Within r²SCAN+U+rVV10, rhombohedral FeBr<sub>3</sub> (R-3) (for T = 300 K) is found to have a lattice thermal conductivity within one 100 nm grain (a) of 2.4 W/(m K), a lattice thermal conductivity within one 100 nm grain (b) of 2.4 W/(m K) and a lattice thermal conductivity within one 100 nm grain (c) of 0.50 W/(m K).

Within r²SCAN, rhombohedral Y<sub>3</sub>Mg<sub>2</sub>VS<sub>8</sub> (R-3m) (for T = 600 K) is found to have a lattice thermal conductivity within one 100 nm grain (a) of 1.9 W/(m K), a lattice thermal conductivity within one 100 nm grain (b) of 1.9 W/(m K) and a lattice thermal conductivity within one 100 nm grain (c) of 1.7 W/(m K).

Within r²SCAN, BeZnSn2As4 (I-4) (at 300 K) is found to have a lattice thermal conductivity within one 100 nm grain (a) of 7.4 W/(m K), a lattice thermal conductivity within one 100 nm grain (b) of 7.4 W/(m K) and a lattice thermal conductivity within one 100 nm grain (c) of 6.0 W/(m K).

Within r²SCAN+U, rhombohedral MnPtF<sub>6</sub> (R-3) (for T = 300 K) is found to have a lattice thermal conductivity within one 100 nm grain (a) of 4.3 W/(m K), a lattice thermal conductivity within one 100 nm grain (b) of 4.3 W/(m K) and a lattice thermal conductivity within one 100 nm grain (c) of 6.2 W/(m K).

rhombohedral CrP<sub>2</sub>S<sub>6</sub> (R3) (for T = 300 K) was studied in r²SCAN+rVV10 (remark: metallic, and in good metals electrons carry most of the heat; the lattice part leaves out scattering by electrons, so may be too high), where its lattice thermal conductivity within one 100 nm grain (a) equals 6.7 W/(m K), its lattice thermal conductivity within one 100 nm grain (b) equals 6.7 W/(m K) and its lattice thermal conductivity within one 100 nm grain (c) equals 1.1 W/(m K).

Within r²SCAN, orthorhombic Gd<sub>3</sub>NbO<sub>7</sub> (Pnma) (for T = 300 K) is found to have a lattice thermal conductivity within one 100 nm grain (a) of 2.1 W/(m K), a lattice thermal conductivity within one 100 nm grain (b) of 1.8 W/(m K) and a lattice thermal conductivity within one 100 nm grain (c) of 1.5 W/(m K).

trigonal Ba<sub>3</sub>SrRu<sub>2</sub>O<sub>9</sub> (P-3m1) (for T = 300 K) was studied in r²SCAN, where its lattice thermal conductivity within one 100 nm grain (a) equals 2.0 W/(m K), its lattice thermal conductivity within one 100 nm grain (b) equals 2.0 W/(m K) and its lattice thermal conductivity within one 100 nm grain (c) equals 1.5 W/(m K).

Within r²SCAN, orthorhombic Mg<sub>2</sub>OSe (Pmmn) (for T = 600 K) is found to have a lattice thermal conductivity within one 100 nm grain (a) of 2.9 W/(m K), a lattice thermal conductivity within one 100 nm grain (b) of 4.8 W/(m K) and a lattice thermal conductivity within one 100 nm grain (c) of 2.0 W/(m K).